compound & space group & case & theory & remark & result \\
\hline
beta-silicon nitride & - & C–Mg defect pair (CN–MgSi) & hybrid DFT (HSE06) & C_N–Mg_Si(+3) can rearrange into a lower defect; C_N–Mg_Si can rearrange into a lower defect & μ$_{spin}$(q = +3) 0 μ_B \\
2H-molybdenum disulfide & P6$_3$/mmc & Ta–vacancy defect pair (TaMo–VMo) & hybrid DFT (HSE06) & Ta_Mo–v_Mo(-3) may not be converged; another spin is within 0.1 eV & μ$_{spin}$(q = -3) 2 μ_B \\
2H-tungsten diselenide & - & N–vacancy defect pair (NSe–VSe) & hybrid DFT (HSE06) & another spin is within 0.1 eV & μ$_{spin}$(q = -1) 0 μ_B \\
Si2N2O & Cmc21 & C on N's site next to C on N's site & hybrid DFT (HSE06) & - & μ$_{spin}$(q = +2) 0 μ_B; μ$_{spin}$(q = 0) 2 μ_B; μ$_{spin}$(q = -1) 1 μ_B; μ$_{spin}$(q = -2) 0 μ_B \\
gallium nitride & - & As–F defect pair (AsN–FN) & hybrid DFT (HSE06) & - & μ$_{spin}$(q = +2) 0 μ_B; μ$_{spin}$(q = 0) 0 μ_B \\
rhombohedral LaAlO3 & R-3c & O vacancy & hybrid DFT (HSE06) & - & μ$_{spin}$(q = +2) 0 μ_B; μ$_{spin}$(q = +1) 1 μ_B; μ$_{spin}$(q = 0) 0 μ_B \\
β-gallium oxide & C2/m & Be–N defect pair (BeGa–NO) & hybrid DFT (HSE06) & the host may rearrange around Be_Ga–N_O(+3) & μ$_{spin}$(q = +3) 1 μ_B \\
diamond cubic Si & Fd-3m & Ge on Si's site next to N on Si's site & hybrid DFT (HSE06) & - & μ$_{spin}$(q = +1) 0 μ_B; μ$_{spin}$(q = 0) 1 μ_B; μ$_{spin}$(q = -1) 0 μ_B \\
monoclinic hafnium oxide & - & Sr–Zr defect pair (SrHf–ZrHf) & hybrid DFT (HSE06) & the host may rearrange around Sr_Hf–Zr_Hf(+1) & μ$_{spin}$(q = +1) 1 μ_B \\
monoclinic IGZO & P2/m & F–W defect pair (FO–WIn), an ordered alloy & hybrid DFT (HSE06) & - & μ$_{spin}$(q = +3) 1 μ_B; μ$_{spin}$(q = +2) 2 μ_B \\